P42/nmc Zn3P2(001) on P213 ZrOS(100), fit 2 by r²SCAN+rVV10 with HSE06 band edges → valence offset (film less substrate) 2.31 eV, conduction offset (film less substrate) -0.00332 eV
I-42d MgSiAs2(001) on F-43m CuBr(100), fit 2 by r²SCAN+rVV10 with HSE06 band edges (remark: not checked against measurements) → valence offset (film less substrate) -0.27 eV, conduction offset (film less substrate) -0.70 eV
F-43m AlAs(111)B on P-3m1 La2O3(0001), fit 2 by r²SCAN+rVV10 with HSE06 band edges → valence offset (film less substrate) 1.85 eV, conduction offset (film less substrate) -1.44 eV
cubic Na2S(111) on α-BaCu2S2(001) by r²SCAN+rVV10 with HSE06 band edges → valence offset (film less substrate) -2.00 eV, conduction offset (film less substrate) -0.450 eV
marcasite-type OsSb2(110) on hexagonal MoTe2(0001) by r²SCAN+rVV10 with HSE06 band edges → valence offset (film less substrate) -0.159 eV, conduction offset (film less substrate) -0.483 eV
tetragonal HgCdTe2(100) [zincblende (110)] on cubic InSb(110), fit 2 by HSE06 (remark: not checked against measurements) → valence offset (film less substrate) -0.50 eV, conduction offset (film less substrate) -0.13 eV
Pmn21 AgCd2GaS4(010) on P63mc CdS(10-10) by r²SCAN+rVV10 with HSE06 band edges → valence offset (film less substrate) 0.27 eV, conduction offset (film less substrate) 0.30 eV
SiO2(001) [P4_12_12] on hexagonal CdS(11-20) by r²SCAN+rVV10 with HSE06 band edges → valence offset (film less substrate) -2.47 eV, conduction offset (film less substrate) 2.89 eV
rhombohedral AlF3(0001) on rhombohedral ZnPtF6(01-12) by r²SCAN+rVV10 with HSE06 band edges → valence offset (film less substrate) -2.35 eV, conduction offset (film less substrate) 4.13 eV
tetragonal CdZnTe2(100) [zincblende (110)] on half-Heusler TmNiSb(110) by r²SCAN+rVV10 with HSE06 band edges (remark: 4f levels left out) → valence offset (film less substrate) -1.26 eV, conduction offset (film less substrate) -0.12 eV
tetragonal CaO2(001) on X1-La2SiO5(100) by r²SCAN+rVV10 with HSE06 band edges → valence offset (film less substrate) 0.412 eV
tetragonal Cu2WS4(001) on tetragonal Cu2ZnGeS4(001) by r²SCAN+rVV10 with HSE06 band edges → valence offset (film less substrate) -1.59 eV, conduction offset (film less substrate) -0.95 eV
orthorhombic As2SO6(001) on cubic GeTe(100) by r²SCAN+rVV10 with HSE06 band edges → valence offset (film less substrate) -3.65 eV, conduction offset (film less substrate) 1.79 eV
trirutile MgSb2O6(100) on cubic GaN(110) by r²SCAN+rVV10 with HSE06 band edges → valence offset (film less substrate) -1.02 eV, conduction offset (film less substrate) -0.747 eV
orthorhombic MgTi2O5(001) on rhombohedral MgTiO3(10-14), fit 3 by r²SCAN+rVV10 with HSE06 band edges → valence offset (film less substrate) 0.677 eV, conduction offset (film less substrate) -0.139 eV
trigonal La2O3(0001) on hexagonal BN(0001) by r²SCAN+rVV10 with HSE06 band edges → valence offset (film less substrate) 0.313 eV, conduction offset (film less substrate) 0.0698 eV
P3221 SiO2(10-10) on C2/c BiVO4(010) by r²SCAN+rVV10 with HSE06 band edges → valence offset (film less substrate) -1.48 eV, conduction offset (film less substrate) 3.24 eV
cubic InP(110) on cubic CuBr(110) by r²SCAN+rVV10 with HSE06 band edges (remark: not checked against measurements) → valence offset (film less substrate) 0.22 eV, conduction offset (film less substrate) -0.59 eV
cubic Ge(110) on cubic SiGe(110), fit 2 by HSE06 (remark: this method missed its lab check) → valence offset (film less substrate) 0.33 eV, conduction offset (film less substrate) 0.02 eV
P-4m2 CdZnTe2(100) [zincblende (110)] on P-4m2 HgCdTe2(100) [zincblende (110)], fit 3 by r²SCAN+rVV10 (remark: not checked against measurements) → valence offset (film less substrate) -0.12 eV, conduction offset (film less substrate) 0.95 eV
orthorhombic Sr2SnS4(100) on rhombohedral CaCN2(01-12) by r²SCAN+rVV10 with HSE06 band edges → valence offset (film less substrate) -0.54 eV, conduction offset (film less substrate) -1.81 eV
cubic K2PtCl6(100) on tetragonal K2PtCl4(001) by r²SCAN+rVV10 with HSE06 band edges → valence offset (film less substrate) -1.61 eV, conduction offset (film less substrate) -1.75 eV
rhombohedral CrBr3(0001) on cubic Si(110) by r²SCAN+rVV10 with HSE06 band edges → valence offset (film less substrate) -1.89 eV, conduction offset (film less substrate) 0.00 eV
orthorhombic RuSb2(110) on orthorhombic LaScO3(100) by r²SCAN+rVV10 with HSE06 band edges → valence offset (film less substrate) 2.91 eV, conduction offset (film less substrate) -2.41 eV
TiO2(101) [I4_1/amd] on trigonal SnSe2(0001) by r²SCAN+rVV10 with HSE06 band edges → valence offset (film less substrate) -1.95 eV, conduction offset (film less substrate) 0.373 eV
Cc Cu2GeS3(010) on Fd-3m Y2Ti2O7(110) by r²SCAN+rVV10 with HSE06 band edges → valence offset (film less substrate) 2.27 eV, conduction offset (film less substrate) -1.00 eV
Pnma NaMgF3(001) on P-4m2 CdZnTe2(100) [zincblende (110)] by r²SCAN+rVV10 with HSE06 band edges → valence offset (film less substrate) -5.19 eV, conduction offset (film less substrate) 2.89 eV
Fm-3m MgO(100) on I-4 InPS4(100) by r²SCAN+rVV10 with HSE06 band edges → valence offset (film less substrate) 1.15 eV, conduction offset (film less substrate) 4.38 eV
tetragonal Ba4As2O(001) on SiO2(001) [P4_12_12] by r²SCAN+rVV10 with HSE06 band edges → valence offset (film less substrate) 5.73 eV, conduction offset (film less substrate) -0.694 eV
F-43m AlP(110) on P-4m2 Si3Ge(112) [diamond structure (110)], fit 2 by HSE06 (remark: this method missed its lab check) → valence offset (film less substrate) -1.27 eV, conduction offset (film less substrate) 0.15 eV
cubic AlAs(110) on cubic GeTe(100) by r²SCAN+rVV10 with HSE06 band edges → valence offset (film less substrate) -1.19 eV, conduction offset (film less substrate) 0.512 eV
sulvanite-type Cu3VSe4(110) on tetragonal CdZnTe2(100) [zincblende (110)] by r²SCAN+rVV10 with HSE06 band edges → valence offset (film less substrate) -0.05 eV, conduction offset (film less substrate) 0.11 eV